First-principles data

| compound | space group | system | method | E(ε) − E(0) [meV per atom] | mean biaxial stress (tension positive) [GPa] |
|---|---|---|---|---|---|
| Ba2Sr4N3H3 | C2/m | +1.5% biaxial strain in the (010) plane, other dimensions held | PET-MAD-S 1.6 (machine-learned potential) | 2.333 | 1.171 |
| Ni₃RuY₄ | I4/mmm | -1.5% biaxial strain parallel to (001) | SevenNet-0 (machine-learned potential) | 3.785 | -2.029 |